{"formula": "CaYRhPd", "sg": "P4mm, #99", "xc": "r²SCAN", "reflectance (450 nm) [%]": 42, "reflectance (550 nm) [%]": 55, "reflectance (633 nm) [%]": 65, "reflectance (650 nm) [%]": 66}
{"formula": "LaMgRh2Si2", "sg": "P-3m1, #164", "xc": "r²SCAN", "reflectance (450 nm) [%]": 44, "reflectance (550 nm) [%]": 48, "reflectance (633 nm) [%]": 43, "reflectance (650 nm) [%]": 43}